1. hexagonal ScPt₂Zn₃ (space group P6/mmm): PET-MAD-S 1.6 (machine-learned potential) compression modulus 133 GPa
2. tetragonal Zr₂MnAg (space group P4/mmm): DFT (r2SCAN) compression modulus 95 GPa